Computed values

monoclinic Li₂Mn₃O(BO₃)₂ (Cc, #9) / r2SCAN meta-GGA / cell volume 580.7 Å³ / number of formula units Z 4
tetragonal Nb₃Mo₂Ru₅ (P4/mmm, #123) / r²SCAN+D3(BJ) / cell volume 151.5 Å³ / number of formula units Z 1
NiPt3Pd2Au2 (Fmm2) / DFT (PBE) / cell volume (32 atoms) 501.2 Å³
B2 LaZn / rSCAN / cell volume (2 atoms) 52.66 Å³
Cu3Si (P63/mmc) / r2SCAN meta-GGA / cell volume (8 atoms) 93.12 Å³ / volume per atom 11.64 Å³
HfTaGe (I4/mmm) / DFT (PBEsol) / cell volume (12 atoms) 214.7 Å³
orthorhombic MnNi₃ (Pmmm, #47) / MACE-MPA-0 (machine-learned potential) / cell volume (4 atoms) 45.80 Å³
monoclinic Ir₂As₂TeSe (P2₁, #4) / DFT (PBEsol) / cell volume 222.9 Å³ / number of atoms in the cell 12 / volume per atom 18.57 Å³
cubic Y₄Ir₇Pb₆ (Im3̄m, #229) / DFT (PBEsol) / cell volume 683.9 Å³ / number of formula units Z 2
tetragonal Ba₃HfSn₂O₉ (P4/mmm, #123) / DFT (PBEsol) / cell volume 211.6 Å³ / number of atoms in the cell 15 / volume per atom 14.11 Å³
RbWSbO6 (Ima2) / r2SCAN meta-GGA / cell volume (Z = 4) 545.8 Å³ / volume per atom 15.16 Å³
orthorhombic LuIn₂S₄ (Imma, #74) / SG4 / cell volume (Z = 4) 669.6 Å³
AlInO2Cl2 (Pmm2) / SevenNet-l3i5+D3(BJ) (machine-learned potential) / cell volume 104.1 Å³ / number of formula units Z 1
Ca2GaGeAs (P21/m) / r2SCAN meta-GGA / cell volume (10 atoms) 259.8 Å³ / volume per atom 25.98 Å³
rhombohedral BaBi₂S₄ (R3̄m, #166) / rVV10 / cell volume (hexagonal axes, 21 atoms) 597.7 Å³
copper / SCAN / cell volume (4 atoms) 45.36 Å³
MnNi2Bi3S6 (C2/m) / MACE-MPA-0 (machine-learned potential) / cell volume 515.2 Å³ / number of atoms in the cell 24
ScZrS3 (P3m1) / r2SCAN meta-GGA / cell volume (5 atoms) 108.6 Å³
monoclinic Na₂RuSbO₆ (C2/m, #12) / r2SCAN meta-GGA / cell volume (Z = 2) 228.6 Å³
PdGa (Pm-3m) / MS1 / cell volume 28.79 Å³ / number of atoms in the cell 2
NbMo3S4Se4 (Pm) / PBE+D3(BJ) / cell volume 225.8 Å³ / number of atoms in the cell 12
rock salt caesium chloride (Fm3̄m, #225) / r2SCAN meta-GGA / cell volume 343.4 Å³ / number of formula units Z 4 / volume per atom 42.93 Å³
monoclinic CeCuSe₂ (P2₁/c, #14) / r2SCAN meta-GGA / cell volume (16 atoms) 365.3 Å³
monoclinic MoPt (P2₁/m, #11) / DFT (PBEsol) / cell volume (4 atoms) 60.36 Å³